r2SCAN+D3 predicts that Heusler Ni2NbSn has a unit-cell volume (Z = 4) of 229.0 Å³.
r2SCAN+rVV10 predicts that KScO2 (space group R-3m) has a unit-cell volume (hexagonal axes) of 161.8 Å³ and a number of atoms in the cell of 12.
PBEsol predicts that NaLiTa2O6 (space group R3) has a unit-cell volume (hexagonal axes, 30 atoms) of 360.3 Å³.
PBE+U gives CsCoTiO4 (space group Cm) a unit-cell volume (28 atoms) of 549.9 Å³.